Within r²SCAN+rVV10, C18H20MnN4O8 (space group P-1) is found to have a shear elastic modulus of 7.6 GPa, a Young's modulus of 20.3 GPa, a Poisson ratio of 0.34, a mass density of 1.70 g/cm³, a hydrostatic bulk modulus of 15.6 GPa and a universal anisotropy of 12.